First-principles data

| Compound | Symmetry | Theory | Result |
|---|---|---|---|
| cubic gallium monoselenide | F-43m | DFT-LDA | volume of the unit cell (Z = 4) 216.6 Å³ |
| orthorhombic vanadium(IV) oxide | Pnma | DFT (PBEsol) | volume of the unit cell (Z = 4) 186.7 Å³ |
| monoclinic Ta2Mg2O7 | C2/m | SCAN+rVV10 | volume of the unit cell (22 atoms) 292.3 Å³; volume per atom 13.28 Å³ |
| hexagonal Mn2Sc | P63/mmc | DFT (r2SCAN) | volume of the unit cell (Z = 4) 204.1 Å³; volume per atom 17.01 Å³ |